Simulation summary

When the 119Sn Mössbauer resonance in Pd4ScSn (space group C2/m, No. 12) is calculated with r2SCAN, the isomer shift (IS) at the Sn site relative to CaSnO3 or SnO2 is 1.42 mm/s, the Sn quadrupole splitting is -0.40 mm/s, the main component V_zz of the EFG tensor at Sn is 4.66 ×10²¹ V/m² and the EFG asymmetry parameter η at the Sn site is 0.48. We ran r2SCAN on the 119Sn Mössbauer resonance in AgSn (space group Cmcm, No. 63) and found that its isomer shift (IS) at the Sn site relative to CaSnO3 or SnO2 is 2.69 mm/s, its Sn quadrupole splitting is -0.24 mm/s, its main component V_zz of the EFG tensor at Sn is 2.84 ×10²¹ V/m² and its EFG asymmetry parameter η at the Sn site is 0.46.